With rVV10, we obtain for Ge$_{2}$TeSe$_{6}$ [C2/m, #12] a unit-cell volume of 456.4 Å³, a number of formula units Z of 2 and a volume per atom of 25.36 Å³.
With DFT (PBEsol), we obtain for Sr$_{2}$AlNbO$_{6}$ [P4/mmm, #123] a unit-cell volume of 119.4 Å³ and a number of atoms in the cell of 10.
With r2SCAN meta-GGA, we obtain for RbSrAu$_{3}$ [Cmcm, #63] a conventional cell volume (Z = 4) of 583.4 Å³ and a volume per atom of 29.17 Å³.
With DFT-LDA, we obtain for Sb$_{4}$TeSe$_{3}$Cl$_{4}$ [P3m1, #156] a unit-cell volume of 324.4 Å³, a number of atoms in the cell of 12 and a volume per atom of 27.03 Å³.
Calculations on ScVGe [I4/mmm, #139] with r2SCAN meta-GGA yield a volume of the conventional unit cell (12 atoms) of 212.9 Å³.
Calculations on K$_{7}$NaSn$_{2}$Ge$_{6}$ [Pa$\bar{3}$, #205] with r2SCAN meta-GGA yield a cell volume V (64 atoms) of 2244 Å³.
Calculations on Ca2HfZrO6 [P4/mmm] with DFT (PBEsol) yield a volume of the unit cell of 136.4 Å³ and a number of formula units Z of 1.
With r2SCAN meta-GGA, we obtain for IrPd$_{4}$In$_{5}$ [Cmmm, #65] a volume of the conventional unit cell (20 atoms) of 345.8 Å³.
With MACE-MPA-0 (machine-learned potential), we obtain for MgCd$_{2}$Zn$_{2}$O$_{5}$ [C222, #21] a cell volume of 562.1 Å³ and a number of formula units Z of 4.
Calculations on BaInGeF [P3m1] with HSE06 hybrid DFT yield a unit cell volume of 104.1 Å³ and a number of formula units Z of 1.
With r2SCAN meta-GGA, we obtain for NpCoC$_{2}$ [Amm2, #38] a volume of the conventional unit cell (8 atoms) of 99.12 Å³.
With r2SCAN meta-GGA, we obtain for YCu$_{2}$BiO$_{2}$Se$_{2}$ [Cm, #8] a conventional cell volume (Z = 6) of 807.9 Å³.